Calculated properties

crystal & space group & functional & remark & result \\
\hline
Nb3Re3Si2B & Fmmm & r²SCAN & - & volume of the conventional unit cell 1005 Å³; number of atoms in the cell 72 \\
cadmium mercury sulfide Cd2Hg3S5 & R3m & GGA-PBEsol & - & unit cell volume (hexagonal axes) 757.2 Å³; number of formula units Z 3 \\
manganese platinum oxide MnPt3O4 & Cmmm & r2SCAN+U & - & cell volume V (16 atoms) 209.3 Å³ \\
NaLiMgCoF6 & R3 & mBEEF & doubtful: the cell isn't fully relaxed & unit cell volume (hexagonal axes) 331.1 Å³; number of formula units Z 3 \\
titanium niobium nitride Ti5NbN6 & C2/m & GFN1-xTB (tight binding) & - & cell volume V (Z = 2) 206.1 Å³ \\
sodium strontium lanthanum bromide NaSrLaBr6 & P3 & MACE-MPA-0 (machine-learned potential) & - & conventional cell volume 268.4 Å³; number of formula units Z 1; volume per atom 29.82 Å³ \\
bismuth uranium telluride BiUTe & I4/mmm & r2SCAN+rVV10 & - & volume of the unit cell (Z = 4) 367.3 Å³ \\
Nb3Mo3C2N4 & P-3m1 & GGA-PBEsol & - & volume of the conventional unit cell (12 atoms) 125.8 Å³ \\
Cd2Zn3S4Te & R3m & PET-OMat-S (machine-learned potential) & - & unit cell volume (hexagonal axes) 724.6 Å³; number of atoms in the cell 30 \\
Cs4Li2PBi & Amm2 & MACE-MPA-0 (machine-learned potential) & - & volume of the unit cell 665.9 Å³; number of formula units Z 2; volume per atom 41.62 Å³ \\
In5SnSb3Te & P1 & r²SCAN & - & conventional cell volume 358.1 Å³; number of atoms in the cell 10; volume per atom 35.81 Å³ \\
barium tin titanium oxide Ba2SnTiO6 & P4/mmm & GGA-PBEsol & - & unit cell volume (Z = 1) 134.0 Å³; volume per atom 13.40 Å³ \\